According to MACE-MPA-0 (machine-learned potential), Ag2InGaSe4 in Ama2 has a conventional cell volume of 887.3 Å³, a number of formula units Z of 4 and a volume per atom of 27.73 Å³. At the DFT (LDA) level, Mo3C2P in R32 shows a conventional cell volume (hexagonal axes, 18 atoms) of 205.8 Å³. According to DFT-PBEsol, Mg2CdZnO4 in P-4m2 has a conventional cell volume of 102.4 Å³, a number of formula units Z of 1 and a volume per atom of 12.80 Å³. At the PET-OMat-S (machine-learned potential) level, Ni2In3 in P-3m1 shows a conventional cell volume (5 atoms) of 90.90 Å³. At the r2SCAN+U level, FeV(BO3)2 in R32 shows a conventional cell volume (hexagonal axes, Z = 6) of 540.0 Å³. At the DFT-PBEsol level, PuCo2 in Fd-3m (remark: doubtful) shows a conventional cell volume of 331.4 Å³ and a number of atoms in the cell of 24. At the DFT-PBEsol level, Ag2SiO3 in Cmcm shows a conventional cell volume of 341.0 Å³, a number of formula units Z of 4 and a volume per atom of 14.21 Å³. According to DFT-r2SCAN, Ba2Ni3 in P-3m1 has a conventional cell volume (Z = 1) of 139.1 Å³ and a volume per atom of 27.82 Å³. At the DFT-r2SCAN level, MnSn3 in P-1 shows a conventional cell volume of 193.5 Å³ and a number of atoms in the cell of 8. According to DFT-r2SCAN, CdHg2Zn2S5 in R3m has a conventional cell volume (hexagonal axes) of 1394 Å³ and a number of formula units Z of 6. At the r2SCAN+rVV10 level, Ta2Bi2O in P4/nmm shows a conventional cell volume of 206.9 Å³, a number of formula units Z of 2 and a volume per atom of 20.69 Å³. According to r2SCAN+D3(BJ)-ATM, rutile germanium(IV) oxide has a conventional cell volume of 55.55 Å³ and a number of formula units Z of 2. At the DFT-PBEsol level, Ba2HfZrO6 in P4/mmm shows a conventional cell volume of 145.3 Å³ and a number of formula units Z of 1. According to HSE06+D3, Ba3N2O2(OH)4 in P-1 has a conventional cell volume of 199.3 Å³ and a number of formula units Z of 1. At the DFT-HSE06 level, Hf2NbN in Cmmm shows a conventional cell volume (8 atoms) of 131.2 Å³. At the DFT-PBEsol level, Li2CdPb in P-6m2 shows a conventional cell volume (4 atoms) of 85.73 Å³. At the SevenNet-0 (machine-learned potential) level, LaNbO4 in P-4m2 shows a conventional cell volume (Z = 1) of 75.50 Å³. According to HSEsol, Hf2NbRh6Zn3 in Immm has a conventional cell volume of 349.1 Å³ and a number of atoms in the cell of 24. At the PET-OMAD-S+D3(BJ) (machine-learned potential) level, NaBiO2 in C2/c shows a conventional cell volume of 231.5 Å³ and a number of formula units Z of 4. According to DFT-r2SCAN, KSr3Ti2Ta2O12 in P-4m2 has a conventional cell volume of 249.2 Å³ and a number of atoms in the cell of 20. At the DFT-HSE06 level, GeSiO4 in P2221 shows a conventional cell volume of 190.1 Å³, a number of atoms in the cell of 12 and a volume per atom of 15.84 Å³. According to DFT-r2SCAN, TaSbO5 in I4mm has a conventional cell volume of 258.0 Å³ and a number of atoms in the cell of 14. At the TM level, niobium indium carbide (Nb2InC) in R-3m shows a conventional cell volume (hexagonal axes, Z = 3) of 188.2 Å³. According to DFT-PBE, SrAl3Ga in Cmmm has a conventional cell volume of 439.2 Å³, a number of formula units Z of 4 and a volume per atom of 21.96 Å³.